Simulation summary

Task: estimate the DFT (PBEsol) result for LiZn2AlO4 (space group I-42m).
Answer: unit cell volume (Z = 2) 175.1 Å³ and volume per atom 10.95 Å³

Task: estimate the PET-OMat-S+D3(BJ) (machine-learned potential) result for CdZn<sub>2</sub>Te<sub>3</sub> (space group P3m1, #156).
Answer: cell volume 363.4 Å³ and number of formula units Z 2

Q: What does DFT (r2SCAN) give for La<sub>2</sub>Hf<sub>5</sub>Be<sub>12</sub> (space group R-3m, #166)?
A: The conventional cell volume (hexagonal axes, Z = 3) is 848.2 Å³.

Task: estimate the r2SCAN+D3(BJ)-ATM result for Mg<sub>2</sub>Cd<sub>2</sub>S<sub>3</sub>Se (space group Cm, #8).
Answer: volume of the unit cell 392.5 Å³ and number of formula units Z 2

Task: estimate the r2SCAN+U+rVV10 result for MoCl<sub>5</sub> (space group P-1, #2).
Answer: unit-cell volume (12 atoms) 298.8 Å³

Q: What does DFT (PBEsol) give for CaPtGe (space group P2<sub>1</sub>3, #198)?
A: The cell volume is 266.1 Å³ and the number of formula units Z is 4.

Q: What does PBE+U give for Na<sub>2</sub>NiSi<sub>2</sub>O<sub>6</sub> (space group Fdd2, #43)?
A: The unit cell volume is 1164 Å³, the number of formula units Z is 8 and the volume per atom is 13.23 Å³.

Q: What does r2SCAN+SOC give for BaInAs (space group Pnma)?
A: The volume of the unit cell (Z = 4) is 386.7 Å³.

Q: What does PET-MAD-S 1.6 (machine-learned potential) give for Al4N3As (space group R3m)?
A: The unit cell volume (hexagonal axes, Z = 3) is 321.0 Å³.

Task: estimate the DFT (r2SCAN) result for Li4MnOCl4 (space group P3m1).
Answer: unit-cell volume 318.2 Å³ and number of formula units Z 2

Task: estimate the DFT (r2SCAN) result for CuBi<sub>3</sub>O<sub>6</sub> (space group P2/m, #10).
Answer: unit cell volume (10 atoms) 146.0 Å³ and volume per atom 14.60 Å³

Q: What does rVV10 give for BiGe2SbTe5 (space group P3m1)?
A: The unit-cell volume (Z = 1) is 289.1 Å³.

Task: estimate the DFT (r2SCAN) result for rocksalt CaSe.
Answer: unit cell volume (Z = 4) 209.0 Å³

Q: What does DFT (PBEsol) give for TiMn<sub>2</sub>B (space group Cmcm, #63)?
A: The conventional cell volume (16 atoms) is 164.6 Å³.

Task: estimate the DFT-LDA result for La<sub>2</sub>AsTe (space group R-3m, #166).
Answer: volume of the conventional unit cell (hexagonal axes, Z = 3) 359.3 Å³

Q: What does DFT (PBEsol) give for FePt2Ga (space group I4/mmm)?
A: The conventional cell volume is 111.4 Å³ and the number of formula units Z is 2.

Task: estimate the DFT (r2SCAN) result for Cd3ZnS3Se (space group Ima2).
Answer: unit cell volume 787.8 Å³, number of formula units Z 4 and volume per atom 24.62 Å³

Task: estimate the DFT (r2SCAN) result for Cd<sub>2</sub>Rh<sub>2</sub>Ge (space group C2/m, #12).
Answer: volume of the conventional unit cell (Z = 2) 175.9 Å³ and volume per atom 17.59 Å³

Task: estimate the MACE-MPA-0 (machine-learned potential) result for MnP-type PtGe.
Answer: cell volume V 134.2 Å³ and number of formula units Z 4

Task: estimate the PET-OMAD-S (machine-learned potential) result for SnGe (space group I-4m2, #119).
Answer: unit cell volume 342.3 Å³, number of formula units Z 6 and volume per atom 28.53 Å³

Q: What does mBEEF give for Sc<sub>3</sub>SiTe<sub>2</sub> (space group C2/m, #12)?
A: The unit cell volume (Z = 2) is 288.9 Å³ and the volume per atom is 24.07 Å³.

Task: estimate the HSE06+D3 result for YbAl<sub>2</sub> (space group Fd-3m, #227).
Answer: cell volume V (Z = 8) 474.7 Å³

Q: What does DFT-LDA give for In<sub>3</sub>GaSe<sub>3</sub>S (space group P3m1, #156)?
A: The unit cell volume is 210.6 Å³ and the number of atoms in the cell is 8.

Task: estimate the r2SCAN+U result for Mn<sub>3</sub>HF<sub>5</sub> (space group Pmn2<sub>1</sub>, #31).
Answer: cell volume 227.9 Å³ and number of atoms in the cell 18

Task: estimate the DFT (PBEsol) result for TaNi<sub>5</sub> (space group Cmmm, #65).
Answer: unit cell volume (12 atoms) 136.8 Å³

Q: What does r2SCAN+U+rVV10 give for Cu<sub>2</sub>SO<sub>4</sub> (space group I4<sub>1</sub>/a, #88)?
A: The conventional cell volume (Z = 4) is 393.1 Å³.

Task: estimate the DFT (r2SCAN) result for half-Heusler LiCdSb.
Answer: conventional cell volume (12 atoms) 298.8 Å³

Task: estimate the hybrid DFT (HSE06) result for ZrTi<sub>2</sub>Ni<sub>3</sub>Si<sub>3</sub> (space group P3m1, #156).
Answer: unit-cell volume (9 atoms) 132.7 Å³ and volume per atom 14.74 Å³

Task: estimate the DFT (r2SCAN) result for Cs<sub>4</sub>Hg<sub>3</sub>Cd<sub>3</sub>Te<sub>6</sub>S<sub>2</sub> (space group C2, #5).
Answer: volume of the conventional unit cell (36 atoms) 1356 Å³

Task: estimate the DFT (r2SCAN) result for Ni<sub>2</sub>Be<sub>2</sub>Si (space group P-4c2, #116).
Answer: cell volume (Z = 4) 209.6 Å³

Q: What does DFT (PBE) give for Rb<sub>3</sub>VSe<sub>4</sub> (space group I-42m, #121)?
A: The unit cell volume (16 atoms) is 719.7 Å³ and the volume per atom is 44.98 Å³.

Q: What does r2SCAN+D3(BJ)-ATM give for Rh2O3(II)-type In<sub>2</sub>O<sub>3</sub>?
A: The volume of the conventional unit cell (20 atoms) is 245.4 Å³.